Calculated properties

We ran DFT-HSE06 on Br6CeSe4 [P-1, no. 2] and found that its computed band gap is 1.47 eV.
When F6Mg2Mn [P-31m, no. 162] is calculated with DFT-HSE06, the computed band gap is 6.19 eV.
When Cu5Si3 [P-3, no. 147] is calculated with DFT-r2SCAN, the computed band gap is 0.00 eV.
We ran DFT-HSE06 on ordered In0.2Ga0.8Sb [Cm, no. 8] and found that its computed band gap is 0.57 eV.
When FeHfO9RuSr3 [P3m1, no. 156] is calculated with DFT (LDA), the computed band gap is 0.00 eV.
When a random alloy of Bi12Ge0.333Sn0.667O20 [I23] is calculated with DFT-HSE06, the computed band gap is 3.55 eV.
When Al2Ca3O12SiSn2 [I4_1/acd, no. 142] is calculated with DFT-HSE06, the computed band gap is 5.53 eV.
We ran HSEsol on GeSi5 (0 1 0) [Pmn2_1, no. 31] (11.6 Å thick hydrogen-passivated film) and found that its computed band gap is 1.50 eV.
We ran DFT-HSE06 on As2InMgRb [C2/m, no. 12] and found that its computed band gap is 1.30 eV.
We ran DFT-HSE06 on Ir2NiPt [P4mm, no. 99] and found that its computed band gap is 0.00 eV.
When AsCsS3 [P2_1, no. 4] is calculated with DFT-HSE06, the computed band gap is 2.85 eV.
We ran TPSSh on Cs2O4RbTc [I-42m, no. 121] and found that its computed band gap is 1.84 eV.
When Co2Cr [Cmcm, no. 63] is calculated with HISS, the computed band gap is 0.00 eV.
When Hf4LaO14Y3 [R-3m, no. 166] ((0001) biaxial strain, ε_∥ = -1.5%, ε_⊥ = 0) is calculated with vdW-DF2, the computed band gap is 3.69 eV.
We ran DFT-r2SCAN on In2YZn9 [R-3m, no. 166] and found that its computed band gap is 0.00 eV.
We ran DFT-HSE06 on (H3O)2C2O2N8 [C2/m] and found that its computed band gap is 4.24 eV.
When As2MgO6 (11-20) [P-31m, no. 162] (4.8 Å thick film) is calculated with HSEsol, the computed band gap is 3.92 eV.
We ran PBE0 on BaS5Sn2 [Pccn, no. 56] and found that its computed band gap is 3.31 eV. Experiment gives BaS5Sn2 (orthorhombic) a band gap of 2.35 eV (single crystal, approximate value).
When Ba2Br6InK [R3, no. 146] is calculated with SCAN0, the computed band gap is 5.42 eV.
We ran DFT-HSE06 on La2SnTe [C2/c, no. 15] and found that its computed band gap is 0.00 eV.
We ran HSEsol on B6Bi3PSb2 [P3m1, no. 156] (uniaxial [1-100] strain of +1.6%) and found that its computed band gap is 0.29 eV.
When La6Li2O26Si6Y2 [P-1, no. 2] is calculated with DFT-HSE06, the computed band gap is 4.99 eV.
We ran DFT-HSE06 on Al2As5GaIn2 [I-4m2, no. 119] (same cell size and shape as In2GaAl2P5) and found that its computed band gap is 1.86 eV.
We ran DFT-HSE06 on TlTaBr6 [C2/c] and found that its computed band gap is 2.53 eV.